When C22H38N2O6S2 in P-1 is calculated with r2SCAN+rVV10, the volume is 8 Å3/atom.